First-principles data

Q: What does HSE06+D3 give for Ba3Er2P4S16 in Pbcn?
A: The unit cell volume is 2354 Å³ and the number of atoms in the cell is 100.

Task: estimate the r²SCAN result for alpha-GaGeTe.
Answer: cell volume (hexagonal axes) 516.6 Å³, number of atoms in the cell 18 and volume per atom 28.70 Å³

Task: estimate the GGA-PBEsol result for InAu₂Sb in P-1.
Answer: unit cell volume 342.3 Å³ and number of formula units Z 4

Task: estimate the r2SCAN+rVV10 result for OsSb₁₆Si₁₆Te₄₇ in P1.
Answer: unit cell volume 2514 Å³ and number of formula units Z 1